First-principles data

Bi3Mg2Sb3O14 [R-3m, #166] / r2SCAN shifted to the HSE06 gap+SOC / refractive index at long wavelengths 2.19 / electronic permittivity 4.78 / refractive index at 589 nm 2.27 / birefringence at long wavelengths 0.013 / birefringence at 589 nm 0.020 / Abbe number 20
Sc2CoZn [P4/mmm, #123], (102)-oriented surface / r²SCAN / surface energy 1.56 J/m2
Ca6P3F [Cmc21] / r2SCAN+rVV10 / magnetisation 0.086 T / spin polarisation at Fermi level 72 %
ZrNiRu2B [P4/mmm] / r²SCAN / absorption of a small sphere in water (400 to 700 nm) 7.5 μm²/μm³ / absorption of a small sphere in water (700 to 1350 nm) 3.2 μm²/μm³